Computed values

rVV10 run on PtBr3I [C2/m] finished: average distance from Br to the nearest atom = 2.562 Å
r²SCAN run on CaTlInBr2Cl2 [Cm] finished: average distance from Br to the nearest atom = 2.908 Å, average distance from Cl to the nearest atom = 2.716 Å